Within r²SCAN, Ag₂NiS₄V [P-42m] is found to have a n(Ag 4d) per atom summed over filled states of 9.7, a mean energy of the filled silver 4d states measured from the valence band edge of -4.29 eV, a n(Ni 3d) per atom summed over filled states of 8.6, a mean energy of the filled nickel 3d states measured from the valence band edge of -2.30 eV, a n(V 3d) per atom summed over filled states of 3.9 and a mean energy of the filled vanadium 3d states measured from the valence band edge of -3.19 eV.
GeO₆Sn₂ [Pnnm] was studied in r2SCAN+rVV10, where its computed band gap Eg equals 1.8 eV.
Within r2SCAN+U+rVV10, F₃FeH₉N₃ [P2₁/c] is found to have an energy above the convex hull of 0.0 meV/atom and a theoretical density of 2.05 g/cm^3.
Within r2SCAN+rVV10 shifted to the HSE06 gap, BrOPaS [R3m] is found to have a lowest photon energy with direct absorption coefficient α_dir ≥ 1 μm⁻¹ of 2.81 eV, a computed absorption onset relative to the band gap of 0.21 eV, a lowest photon energy with direct absorption coefficient α_dir ≥ 10 μm⁻¹ of 2.86 eV, a direct optical absorption coefficient α at λ = 589 nm of 0.00 per μm and a maximum theoretical PV efficiency for a 0.5-micrometer-thick absorber (direct absorption only) of 6.3 %.
Cs₂NaSb₂Y [Ibam] was studied in r2SCAN+rVV10, where its Cs root mean square displacement (1D RMSD) at 298 K equals 0.174 Å, its Na root mean square displacement (1D RMSD) at 298 K equals 0.161 Å, its Y root mean square displacement (1D RMSD) at 298 K equals 0.120 Å and its Sb root mean square displacement (1D RMSD) at 298 K equals 0.132 Å.
a Rh₂Sn contact to InGaP₂(001) was studied in r2SCAN with HSE06 band edges (remark: this method failed its lab check), where its electron injection barrier equals 0.90 eV and its hole injection barrier equals 0.83 eV.
GaLa₂NiO₆ [R-3] was studied in HSE06, where its computed band gap Eg equals 0.0 eV.
Nb₂RhV [Ama2] was studied in r²SCAN, where its Drude plasma energy ħΩ_p equals 3.65 eV, its Fermi velocity vF (rms) equals 3.83 ×10⁵ m/s, its product of resistivity and mean free path equals 14.9 ×10⁻¹⁶ Ω m², its lowest Drude plasma frequency equals 3.56 eV, its plasma frequency along the direction where it is highest equals 3.80 eV and its electrical resistivity times electron mean free path (ρ·λ) for transport along the best axis equals 14.0 ×10⁻¹⁶ Ω m².
Within r2SCAN+U, Fe3W(PO4)6 [R3] is found to have a total magnetic moment per atom of 0.2 μB per atom.
Within r²SCAN, Cl₂O₇Pr₂Ta₂ [C2/m] (remark: without LO-TO splitting) is found to have a highest phonon wavenumber at q = 0 (without LO–TO splitting) of 852 cm⁻¹.
Within HSE06, ordered Hf₁.₅Ti₀.₅Pd [P4mm] ((001)-plane biaxial strain: -0.8%) is found to have a computed band gap Eg of 0.0 eV.
Within HSE06 with spin–orbit coupling, electrons in BaGeS₂ [P2₁/c] is found to have a Seebeck coefficient at 600 K and a carrier concentration of 1e+18 cm⁻³ of -641 uV/K, a Seebeck coefficient at 600 K and a carrier concentration of 1e+19 cm⁻³ of -444 uV/K, a Seebeck coefficient at 600 K and a carrier concentration of 1e+20 cm⁻³ of -255 uV/K and a Seebeck coefficient at 600 K and a carrier concentration of 1e+21 cm⁻³ of -110 uV/K.